{"compound": "Mg13Zn5Te6O36", "space_group": "P1", "method": "r2SCAN, averaged at 300 K", "average hole effective mass [mₑ]": 6.66}